Calculated properties

CaCrCl₆ (#148) | DFT-LDA (remark: another spin order may be lower) | net moment per formula unit: 2.0 μB
tetragonal thallium indium diselenide | LAK | net moment per formula unit: 0.00 μB